Within PBEsol+DMFT, tetragonal HfTiWSn (P4mm, #99) is found to have a linear specific heat coefficient γ of 6.172 mJ/(mol K²).
trigonal Co5Al3 (P3m1, #156) was studied in PBEsol+DMFT, where its linear specific heat coefficient γ equals 76.760 mJ/(mol K²).
monoclinic Pd2Pt3Zn2 (C2/m, #12) was studied in r2SCAN, where its energy above the convex hull equals 49 meV/atom, its cohesive energy of the solid equals 4.39 eV per atom, its DOS at EF equals 0.51 per eV per atom, its bare linear specific-heat coefficient γb equals 8.40 mJ/(mol K²), its theoretical density equals 15.13 g/cc and its formation energy E_f calculated with spin–orbit coupling (SOC) equals -0.351 eV per atom.
Within PBEsol, quasi-harmonic to first order, at constant pressure, with the electrons' part, if any, cubic Ti5Cu8Ga3 (Pm-3m, #221) is found to have a constant-pressure heat capacity at 300 K calculated with PBEsol of 394 J/(mol K).
Within r2SCAN+rVV10, rhombohedral La3P2 (R-3m, #166) is found to have an energy above the convex hull of 37 meV/atom, a cohesive energy of the solid of 5.38 eV per atom, a DOS at EF of 0.36 per eV per atom, a bare linear specific-heat coefficient γb of 4.30 mJ/(mol K²) and a theoretical density of 5.06 g/cc.
CaBi2UO8 (Cmmm) was studied in r2SCAN, where its energy above the convex hull equals 99 meV/atom, its cohesive energy of the solid equals 5.09 eV per atom, its DOS at EF equals 0.15 per eV per atom, its bare linear specific-heat coefficient γb equals 4.3 mJ/(mol K²), its theoretical density equals 7.51 g/cc and its formation energy E_f calculated with spin–orbit coupling (SOC) equals -2.129 eV per atom.
monoclinic CaY3Sb4 (P2/c, #13) was studied in r2SCAN+rVV10, where its energy above the convex hull equals 43 meV/atom, its cohesive energy of the solid equals 4.59 eV per atom, its DOS at EF equals 0.33 per eV per atom, its bare linear specific-heat coefficient γb equals 6.24 mJ/(mol K²), its theoretical density equals 5.47 g/cc and its formation energy E_f calculated with spin–orbit coupling (SOC) equals -1.290 eV per atom.
Within r2SCAN, orthorhombic MgTi4N5 (Immm, #71) is found to have an energy above the convex hull of 7 meV/atom, a cohesive energy of the solid of 6.24 eV per atom, a DOS at EF of 0.30 per eV per atom, a bare linear specific-heat coefficient γb of 7.0 mJ/(mol K²) and a theoretical density of 4.99 g/cc.
Within r2SCAN, monoclinic Mg3Nb2O8 (C2/m, #12) is found to have a S_vib(50 K) of 9 J/(mol K), a S_vib(100 K) of 42 J/(mol K), a S_vib(200 K) of 134 J/(mol K), a S_vib(298 K) of 218 J/(mol K), a S_vib(600 K) of 408 J/(mol K) and a S_vib(1000 K) of 564 J/(mol K).
Within r2SCAN, tetragonal Mo2Ir3Zn (P4/mmm, #123) is found to have an energy above the convex hull of 13 meV/atom, a cohesive energy of the solid of 6.01 eV per atom, a DOS at EF of 0.49 per eV per atom, a bare linear specific-heat coefficient γb of 6.90 mJ/(mol K²), a theoretical density of 16.03 g/cc and a formation energy E_f calculated with spin–orbit coupling (SOC) of -0.315 eV per atom.
Within r2SCAN+rVV10, K2LiTlSb2 (Ibam) is found to have an energy above the convex hull of 0.0 meV/atom, a cohesive energy of the solid of 2.42 eV per atom, a DOS at EF of 0.08 per eV per atom, a bare linear specific-heat coefficient γb of 1.08 mJ/(mol K²), a theoretical density of 4.61 g/cc and a formation energy E_f calculated with spin–orbit coupling (SOC) of -0.526 eV per atom.
rhombohedral Bi6TeO12 (R-3, #148) was studied in r2SCAN+rVV10, where its heat capacity Cv at 50 K equals 104 J/(mol K), its heat capacity Cv at 100 K equals 211 J/(mol K), its heat capacity Cv at 200 K equals 336 J/(mol K), its heat capacity Cv at 298 K equals 395 J/(mol K), its heat capacity Cv at 600 K equals 450 J/(mol K) and its heat capacity Cv at 1000 K equals 466 J/(mol K).
monoclinic MoMnSb2 (P2_1/m, #11) was studied in PET-OMat, harmonic, on a structure that the potential relaxed and DFT didn't, where its MLIP ratio of the top to the bottom of the first phonon gap (1 if gapless) equals 1, its vibrational zero-point energy calculated with a machine learning force field equals 27.2 meV/atom and its vibrational contribution to the entropy at T = 298 K (ML potential) equals 145.2 J/(mol K).
Ti3Si2O (C2/m) was studied in PBEsol+DMFT, where its linear specific heat coefficient γ equals 11.058 mJ/(mol K²).
Within r2SCAN, quasi-harmonic to first order, at constant pressure, with the electrons' part, if any, orthorhombic TiCoB (Cmcm, #63) is found to have a CP (r²SCAN, T = 300 K) of 58.2 J/(mol K).
cubic MgCuIn (F-43m, #216) was studied in r2SCAN, where its min. optical phonon freq. at Γ (imag. as negative) equals 154.0 cm⁻¹, its mean linear expansion coefficient α at 300 K equals 16.92 ×10⁻⁶ K⁻¹, its average Grüneisen parameter at 300 K equals 1.622, its isobaric heat capacity at 300 K equals 73.92 J/(mol K) and its standard entropy at 298.15 K equals 109.47 J/(mol K).
Within r2SCAN+rVV10, C8H10BrNO (P-1) is found to have a S_vib(50 K) of 29 J/(mol K), a S_vib(100 K) of 78 J/(mol K), a S_vib(200 K) of 155 J/(mol K), a S_vib(298 K) of 223 J/(mol K), a S_vib(600 K) of 397 J/(mol K) and a S_vib(1000 K) of 580 J/(mol K).
Within r2SCAN+rVV10, amorphous Si50Mg27Al23 oxide (remark: a learned potential made the glass) is found to have a vibrational entropy (300 K) of 1.73 k_B per atom and a zero-point vibrational energy (ZPVE) of 94.8 meV/atom.
tetragonal Ag2MgSiTe4 (I-42m, #121) was studied in r2SCAN, harmonic, where its band-edge frequency ratio f_upper/f_lower of the first phononic bandgap calculated with r2SCAN (1 if no gap exists) equals 1.41, its vibrational zero-point energy at the r²SCAN level equals 25.3 meV/atom and its S_vib(298 K, r2SCAN) equals 343.2 J/(mol K).
Ca3GeN (Pm-3m) was studied in r2SCAN, where its S_vib(50 K) equals 16.0 J/(mol K), its S_vib(100 K) equals 52.5 J/(mol K), its S_vib(200 K) equals 114.0 J/(mol K), its S_vib(298 K) equals 157.0 J/(mol K), its S_vib(600 K) equals 240.0 J/(mol K) and its S_vib(1000 K) equals 303.0 J/(mol K).
tetragonal AcMg2In2 (I4/mmm, #139) was studied in r2SCAN, where its energy above the convex hull equals 0.0 meV/atom, its cohesive energy of the solid equals 2.82 eV per atom, its DOS at EF equals 0.32 per eV per atom, its bare linear specific-heat coefficient γb equals 3.75 mJ/(mol K²), its theoretical density equals 6.00 g/cc and its formation energy E_f calculated with spin–orbit coupling (SOC) equals -0.470 eV per atom.
Within r2SCAN, tetragonal LaRhPtGa2 (P4/nmm, #129) is found to have an energy above the convex hull of 0.0 meV/atom, a cohesive energy of the solid of 5.17 eV per atom, a DOS at EF of 0.43 per eV per atom, a bare linear specific-heat coefficient γb of 5.00 mJ/(mol K²), a theoretical density of 10 g/cc and a formation energy E_f calculated with spin–orbit coupling (SOC) of -1.019 eV per atom.
tetragonal LiNbIrAl (P4/nmm, #129) was studied in PBEsol+DMFT, where its linear specific heat coefficient γ equals 3.328 mJ/(mol K²).
monoclinic Pd3Ag4 (C2/m, #12) was studied in r2SCAN, where its energy above the convex hull equals 88 meV/atom, its cohesive energy of the solid equals 3.39 eV per atom, its DOS at EF equals 0.44 per eV per atom, its bare linear specific-heat coefficient γb equals 7.21 mJ/(mol K²) and its theoretical density equals 10.75 g/cc.